Simulation summary

mBEEF gives Cs6RbKHg4P4 (space group Cm) (remark: doubtful: it includes the strain energy of another functional's geometry) a ΔH_f of -0.3 eV atom⁻¹.
r2SCAN+rVV10 gives Rh2ZrTe3 (space group P21/m) an exfoliation energy per unit area of 29.0 meV Å⁻², an exfoliation energy of 111 meV/atom, a monolayer density of states at the Fermi level of 0.58 per eV per atom, a work function of the layer of 4.66 eV and a single-layer thickness (outermost atoms, center to center) of 3.86 Å.
PET-MAD-S 1.6+D3(BJ) (machine-learned potential) predicts that BiSbTe5 (space group Cm) (remark: without LO-TO splitting) has a highest Γ-point phonon frequency of 179 cm-1.
DFT-r2SCAN predicts that the (10-11) surface of ZnGe(NH3)2(NH)S2 (space group R3) (remark: may be polar) has a specific surface energy of 0.2 J/m2.
DFT-r2SCAN predicts that cubic rubidium cadmium fluoride has a calculated band gap of 4.0 eV.
DFT-r2SCAN gives Sn2Fe3Ge (space group P6/mmm) a mean atomic volume of 17 Å^3/atom.
DFT-PBEsol predicts that ZnYCa (space group I4mm) has a lowest optical phonon frequency at Γ (imaginary shown as negative) of 122.2 cm-1, a phonon-limited in-plane resistivity ρ_ab at 300 K of 79.76 μΩ·cm, a ρ_c (phonon-limited, 300 K) of 112.0 μΩ·cm, an electron-phonon coupling parameter of 0.495 and an electron mean free path at 300 K of 2.540 nm.
MACE-MPA-0 (machine-learned potential) gives HfSnO3 (space group R-3c) an energy relative to the R3m phase of 61.15 meV/atom.
PET-OMat-S (machine-learned potential) predicts that Ga3Ag2Y2 (space group C2/m) has a lowest optical phonon frequency at Γ (imaginary shown as negative) of 49.04 cm-1.
r2SCAN+rVV10 gives C6H8GdNO9S (space group P-1) an E(VB) − E(VB−1) in the spin channel of the valence-band maximum of 0.01 eV and an energy offset to the valence-band maximum of the other spin channel of 0.01 eV.
DFT-r2SCAN gives Cr3W on amorphous HfO2 (remark: a learned potential made the glass) an electrode work function (WF) after interface cleavage of 4.116 eV and an unrelaxed W_sep of 3.177 J/m2.
DFT-r2SCAN gives AlSrBaSbO6 (space group F-43m) an incompressibility of 171 GPa.